DFT results

crystal & symmetry & case & functional & remark & E$_{f}$ [eV per atom] \\
\hline
rhombohedral AuBa$_{2}$N & #160 & - & PBEsol+D3(BJ) & doubtful: it includes the strain energy of another functional's geometry & -0.55 \\
Ni$_{3}$Te$_{2}$ & P2$_{1}$/m, No. 11 & - & r2SCAN+rVV10 & - & -0.16 \\
YHf2B6 & P6/mmm & - & LDA & - & -0.93 \\
MgTaAu$_{2}$ & Pmmm, No. 47 & - & PET-MAD-S 1.6 (machine-learned potential) & - & -0.27 \\
Rb2Ag3Cl8 & P4/mmm & - & r2SCAN+rVV10 & - & -1.13 \\
Ni$_{2}$Au$_{3}$CuSn$_{6}$ & P$\bar{3}$1m, No. 162 & P$\bar{3}$1m-type order, 33% pairs of dissimilar atoms & PBEsol & - & -0.24 \\
Ti$_{2}$AlC & R$\bar{3}$m, No. 166 & - & r2SCAN & - & -0.74 \\
Fr$_{4}$PtO$_{4}$ & I4/m, No. 87 & - & r2SCAN+rVV10 & - & -1.20 \\
delafossite CuAlO$_{2}$ & R$\bar{3}$m, No. 166 & - & HSE06 & - & -2.19 \\
O3-NaVS2 & R-3m & - & r2SCAN & - & -1.33 \\
Ca$_{2}$AlBiO$_{6}$ & P2$_{1}$/c, No. 14 & - & PBEsol & - & -2.37 \\
LaCo$_{3}$O$_{6}$ & C2/m, No. 12 & - & r2SCAN+U & - & -1.88 \\
Rh$_{2}$Pt$_{8}$Ag & C2/m, No. 12 & - & r2SCAN & - & 0.00 \\
KZnAuTe$_{2}$ & Cmme, No. 67 & - & r2SCAN+rVV10 & - & -0.58 \\
Rb$_{3}$Te$_{2}$Se & P3, No. 143 & - & revTPSS & doubtful: it includes the strain energy of another functional's geometry & -0.94 \\
Cs2Mn3S4 & Ibam & - & r2SCAN & - & -1.33 \\
ZrRhCuIn & F$\bar{4}$3m, No. 216 & - & r2SCAN & - & -0.52 \\
InAlPAs & P3m1, No. 156 & - & LDA & - & -0.35 \\
Ca$_{2}$Cu$_{3}$SbO$_{6}$ & R$\bar{3}$c, No. 167 & - & r2SCAN & - & -1.82 \\
LiMnP$_{2}$S$_{6}$ & C2/c, No. 15 & - & r2SCAN+rVV10 & - & -0.66 \\
Pb2CoPuO6 & C2/m & - & r2SCAN+U & - & -1.89 \\
Sc5Ni2Bi & I4/mcm & no spin & r2SCAN & - & -0.47 \\
LiLa$_{2}$AuO$_{2}$Te$_{2}$ & P$\bar{4}$m2, No. 115 & - & r2SCAN & - & -2.32 \\
Pb7SSe5Te & R3m & - & r2SCAN & - & -0.65 \\